Task: estimate the r2SCAN result for the Ga(Cd) defect (next to 4 S) in trigonal ordered Cd₀.₂₅Zn₀.₇₅S₀.₇₅Se₀.₂₅ in P3m1, no. 156 (1 of 8 replaced).
Answer: substitution energy 1.18 eV

Q: What does MACE-MPA-0 (machine-learned potential) give for Sn3Si3N8 in R-3m?
A: The frequency of the lowest Γ-point optical mode (negative values denote imaginary frequencies) is 136.5 1/cm.

Task: estimate the HSEsol result for orthorhombic TaWN₂ in Cmc2₁, no. 36.
Answer: DOS near E_F (about ±0.2 eV) 0.360 states/eV per atom

Q: What does r2SCAN + spin-orbit coupling give for cubic Ag₃CrO₄F in P4̄3m, no. 215 (remark: The undoped crystal's own electrons and holes change the coefficient by 10 μV/K or more up to 10¹⁸ per cm³ at 900 K, and the second set's often at heavier doping and lower temperature too. Those values hang on the gap, and on giving electrons and holes the same relaxation time. r2SCAN usually makes a gap too narrow. HSE06 gives these bands a gap of 2.45 eV)?
A: The Seebeck coefficient at zero doping and 900 K with 1/τ(E) ∝ DOS(E) is 443 μV/K.